First-principles data

| crystal | symmetry | system | theory | remark | result |
|---|---|---|---|---|---|
| AsS₂ | #2 | - | r²SCAN+rVV10 | - | mean Bader basin volume (As) 20.0 Å³; mean Bader basin volume (S) 26.0 Å³ |
| SrAgIn₂Ge | #107 | - | PET-MAD-S 1.6 (machine-learned potential) | - | lowest optical phonon at the zone centre (negative if imaginary) 64.36 cm⁻¹ |
| MgBeSe₂ | #122 | Mg vacancy | r²SCAN with HSE06 band edges | further charges may be stable | transition level above valence band (+2/0) 0.71 eV; transition level below conduction band (+2/0) 2.94 eV; transition level above valence band (-1/-2) 1.79 eV; transition level below conduction band (-1/-2) 1.86 eV |
| Cs₂CeSc₂Se₆ | #12 | - | r²SCAN+rVV10 shifted to the HSE06 gap | - | refractive index at long wavelengths 2.38; electronic permittivity 5.66; refractive index at 589 nm 2.69; birefringence at long wavelengths 0.245; birefringence at 589 nm 0.491; onset of direct absorption at 1 per μm 2.33 eV |
| Nb₂(PO₄)₃ | #15 | - | r²SCAN | - | Curie temperature 78 K; mean field temperature 162 K; Curie Weiss temperature 162 K; magnon bandwidth 325 meV |
| Rb₂TlUCl₈ | #10 | - | HSE | - | sizes of the largest moments within atomic spheres (U) 1.07 μB |
| P6̄m2 ZrTe(112̄0) deposited on P4₂/mnm MgF₂(110) | - | - | r²SCAN+rVV10 with HSE06 band edges | this method failed a lab check: a barrier's change between two metals on one substrate | electron barrier 1.75 eV; hole barrier 7.88 eV |
| AgPb(SeO₃)₂ | #15 | - | r²SCAN | - | mean Bader charge (Ag) 1.03 e; mean Bader charge (Pb) 1.55 e; mean Bader charge (Se) 2.02 e; mean Bader charge (O) -1.10 e |
| KTlFeBr₅ | #15 | - | r²SCAN+U+rVV10 | - | energy above hull 77 meV/atom; density 4.25 g/cm³; formation energy with spin-orbit coupling -0.997 eV/atom |
| C₈H₅N₅ | #2 | - | r²SCAN+rVV10 | - | elastic constant (C44) 7.1 GPa; elastic constant (C55) 6.5 GPa; elastic constant (C66) 12.7 GPa; elastic constant (C14) 1.2 GPa; elastic constant (C15) -2.4 GPa; elastic constant (C16) -3.1 GPa |
| K3Al(PO4)2 | C2/m | - | r²SCAN | - | formation energy -2.6 eV per atom |
| Cd₄ZnS₅ | #119 | - | GGA-PBEsol | doubtful | static dielectric constant 10 |
| Bi₂MnS₄ | #12 | neutral S vacancy, Wyckoff 4i, x = 0.17, y = 0, z = 0.68, sulfur-rich growth | r²SCAN | - | unrelaxed formation energy 2.44 eV; change of net moment 0.0 μB |
| NaCl-type dysprosium antimonide | - | - | r²SCAN+rVV10 | - | reflectance (450 nm) 38 %; reflectance (550 nm) 38 %; reflectance (633 nm) 39 %; reflectance (650 nm) 39 % |
| Au₃TeO₃F₃ | #146 | constrained to the Ag₃TeO₃F₃ lattice | HSE | - | calculated band gap 0.0 eV |
| MgLa₃AlS₇ | #173 | substitutional P on the S site (site 3 of 3), 1 out of 14 | r²SCAN | - | substitution energy 3.1 eV |
| ZnAlON | #26 | - | r²SCAN | - | highest polar longitudinal frequency 880 cm-1 |
| Zr₃Pt₁₂Al | #123 | - | r²SCAN | - | states at Fermi level with spin-orbit coupling 0.28 per eV per atom; cohesive energy with spin-orbit coupling 6.12 eV/atom |
| In2GeTe | I-42d | - | r²SCAN+rVV10 | - | rms displacement along one axis at 0 K (In) 0.045 Å; rms displacement along one axis at 0 K (Ge) 0.046 Å; rms displacement along one axis at 0 K (Te) 0.041 Å |
| Mg₃ZnSe₄ | #215 | n-type carriers | r²SCAN + spin-orbit coupling | - | highest power factor over relaxation time (with a coefficient of at least 100 microvolt per K, 900 K) 9.1 ×10¹⁰ W/(m K² s) |
| Al2AsSb | P3m1 | -3.6% biaxial strain in the (10-10) plane | DFT-LDA | - | volume 24 Å³ per atom |
| IrSiS | #14 | substitutional As on the S site, at the defect's most favorable μ limit | r²SCAN with HSE06 band edges | further charges may be stable | formation energy with Fermi level at valence band top (charge 0) 1.78 eV; formation energy with Fermi level at valence band top (charge -1) 2.04 eV |
| C₂H₅AgN₂O₅ (glycine silver nitrate) | #14 | - | r²SCAN+rVV10 shifted to the HSE06 gap | - | refractive index at 589 nm (along b) 1.70; refractive index at 589 nm (nearly perpendicular to the ab plane) 1.72; refractive index at 589 nm (at 9° from a) 1.85 |
| SiS₂ (silicon disulfide) | #205 | - | WC | doubtful: it includes the strain energy of another functional's geometry | energy relative to the P6322 structure 122.3 meV/atom |